Computed values

Crystal, Symmetry, Method, Remark, Result
Pd₅Pb, "R32, no. 155", optB88-vdW, -, cell volume (hexagonal axes) 298.6 Å³; number of formula units Z 3; volume per atom 16.59 Å³
NbMo₅PtAl, "Pmm2, no. 25", r2SCAN meta-GGA, -, cell volume 125.0 Å³; number of formula units Z 1; volume per atom 15.63 Å³
RbSrVBr₆, "P3̄1c, no. 163", r²SCAN+U+rVV10, -, cell volume (18 atoms) 648.7 Å³; volume per atom 36.04 Å³
TiMoN₂, "P6̄m2, no. 187", DFT-LDA, -, cell volume 37.43 Å³; number of formula units Z 1
KAg₂PS₄, "I4̄2m, no. 121", DFT (PBE), -, cell volume (Z = 2) 374.6 Å³; volume per atom 23.41 Å³
GaAlO₃, "R3m, no. 160", PET-OMAD-S+D3(BJ) (machine-learned potential), doubtful: it relaxed to a cell whose proportions differ from the given one's by over 8%, cell volume (hexagonal axes) 145.5 Å³; number of formula units Z 3; volume per atom 9.701 Å³
In₄CN₂O, "I4̄2m, no. 121", MACE-MPA-0 (machine-learned potential), -, cell volume (Z = 2) 262.5 Å³
Cs2AgCeI6, Fm-3m, r²SCAN+U, -, cell volume 1857 Å³; number of formula units Z 4